| formula | space group | case | functional | result |
|---|---|---|---|---|
| Ti3Co2Ga4 | C2/m | - | DFT-r2SCAN | formation energy -0.43 eV atom⁻¹ |
| MgIr2Ge2 | P4/nmm | - | DFT-r2SCAN | unscreened intraband plasma energy 4.36 eV; lowest of the three principal unscreened plasma energies 3.18 eV; first (lowest) plasmon energy 19.15 eV; −ε_1/ε_2 at 633 nm 0.13; solar absorptance at zero transmittance 42 %; visible transmittance T_vis at a film thickness of 10 nm 23 % |
| MgGeO3 | Pbca | -0.75% biaxial strain in the (001) plane | PET-OMAD-S (machine-learned potential) | strain energy per atom 0.824 meV/atom; average of the two in-plane principal stresses (tension taken as positive) -1.528 GPa |
| NbO(PO4) | Cc | - | DFT-r2SCAN | calculated bandgap energy 3.67 eV |
| KCaBe2(BO3)2F | P-31c | (11-20) surface, ending in O over O and O | DFT-r2SCAN | offset of occupied surface levels above the VB edge 1.38 eV; tensile surface stress τ averaged over in-plane directions 0.4 N/m |
| In0.9375Al0.0625As0.875P0.125/InAs0.75P0.25 on InAs0.75P0.25(001) | - | - | HSE06 + SOC | conduction band offset ΔE_c (positive if lower in the first layer) -0.031 eV; valence band offset ΔE_v (positive if lower in the second layer) 0.021 eV; calculated band gap of the first layer 0.554 eV; calculated band gap of the second layer 0.544 eV |
| Ni3Sn-type LaAl3 | P63/mmc | (10-11) surface, terminated by 2 Al over La | DFT-r2SCAN | shift of the outer Al atoms toward the vacuum, relative to the slab midplane -0.20 angstrom |
| GaVO4 | C2/m | at 300 K | DFT-r2SCAN | median MFP of heat-carrying phonons 21 nm; median heat-carrier speed 3.6 km s⁻¹; median relaxation time τ of the heat carriers 4.7 ps |
| Sc6GaAl | P4/mmm | - | DFT-r2SCAN | interband ε_2 at 0.5 eV 49; interband ε_2 at 0.75 eV 36; interband ε_2 at 1 eV 29; interband ε_2 at 1.25 eV 35; interband ε_2 at 1.5 eV 32; interband ε_2 at 2 eV 17 |
| Sr2LaPtO6 | Fm-3m | - | DFT-r2SCAN | average atomic basin volume of strontium from Bader analysis 18.8 Å3; average atomic basin volume of lanthanum from Bader analysis 16.8 Å3; average atomic basin volume of platinum from Bader analysis 11.2 Å3; average atomic basin volume of oxygen from Bader analysis 14.5 Å3 |
| Ca2Rh4InSb3 | P-4m2 | neutral point defect Va(Sb) (4-fold site), 30-atom cell | DFT-r2SCAN | average DOS within approximately ±0.4 eV of the Fermi level 0.564 states/eV per atom |
| YMg2ZnSn2 | Pmc21 | - | DFT-r2SCAN | DOS at E_F with SOC 0.37 per eV per atom |
| MgAlON | Pca21 | - | DFT-r2SCAN | elastic constant C44 77.5 GPa; elastic constant C55 90.5 GPa; elastic constant C66 74.6 GPa |
| RbPuNbO6 | C2 | - | DFT-r2SCAN | formation energy -2.67 eV atom⁻¹ |
| CsZn2(BO3)Cl2 | R32 | holes | r²SCAN + SOC | maximum power factor per unit relaxation time (PF/τ) at 300 K 12 ×10¹⁰ W/(m K² s); maximum power factor per unit relaxation time (PF/τ) at 600 K 19 ×10¹⁰ W/(m K² s); maximum power factor per unit relaxation time (PF/τ) at 900 K 21 ×10¹⁰ W/(m K² s) |
| KHf4CN4 | R-3m | - | DFT-r2SCAN | potassium 3p occupation number per atom 6.0; barycentre of the filled part of the K 3p band referenced to the Fermi energy -15.54 eV; hafnium 5d occupation number per atom 2.3; barycentre of the filled part of the Hf 5d band referenced to the Fermi energy -4.51 eV; carbon 2p occupation number per atom 3.4; barycentre of the filled part of the C 2p band referenced to the Fermi energy -3.81 eV |